DFT results

With r2SCAN, we obtain for magnesium metasilicate (MgSiO3) (P-1) a volume of the unit cell (30 atoms) of 312.9 Å³.

Calculations on InGa5BP7 (R3m) with HSE12s yield a unit cell volume (hexagonal axes, 42 atoms) of 832.1 Å³.

Calculations on Ni3Hg2S2 (R-3m) with r2SCAN yield a unit-cell volume (hexagonal axes, 21 atoms) of 350.7 Å³.

Calculations on Pb8In15AlO40 (Cm) with r2SCAN yield a unit cell volume of 1891 Å³ and a number of formula units Z of 2.

Calculations on Ga3Al2InN6 (P31m) with RPBE yield a unit-cell volume of 146.1 Å³ and a number of formula units Z of 1.

With WC, we obtain for cadmium metastannate (CdSnO3) (P21/m) a conventional cell volume (10 atoms) of 154.2 Å³.

With r2SCAN, we obtain for SrZr3CS5 (C2/m) a volume of the conventional unit cell of 815.2 Å³ and a number of formula units Z of 4.

With PBE, we obtain for Sc2H (P-3m1) a unit cell volume of 48.87 Å³ and a number of atoms in the cell of 3.

With r2SCAN, we obtain for Sc2MoAl3 (R-3m) a cell volume (hexagonal axes, 18 atoms) of 324.7 Å³.

Calculations on magnesium ditantalate (MgTa2O6) (P-31m) with HSE06 yield a unit cell volume (9 atoms) of 105.5 Å³.

With r2SCAN, we obtain for Li4MnO3 (R-3m) a volume of the unit cell (hexagonal axes) of 207.6 Å³, a number of atoms in the cell of 24 and a volume per atom of 8.650 Å³.

Calculations on Zr2PtNi (P4/mmm) with PET-OMat-S (machine-learned potential) yield a unit-cell volume of 70.79 Å³, a number of atoms in the cell of 4 and a volume per atom of 17.70 Å³.